DFT results

[r2SCAN meta-GGA] cubic Rb2KScF6: energy above hull = 10 meV/atom, cohesive energy = 4.72 eV/atom, density = 3.34 g/cm³